Simulation summary

Within GGA-PBEsol, Ga4S4TeSe in Imm2 is found to have a G_Hill of 19.71 GPa, an isotropic Young's modulus in the Voigt–Reuss–Hill (VRH) scheme of 47.81 GPa, a Poisson's ratio (Hill) of 0.213, a longitudinal wave velocity of the polycrystalline aggregate of 3.629 km s⁻¹ and a shear sound speed (polycrystalline) of 2.192 km s⁻¹.